LDA predicts that Zr2AuC (space group P63/mmc, hexagonal) has a DOS within ~0.2 eV of EF of 0.813 states/eV per atom.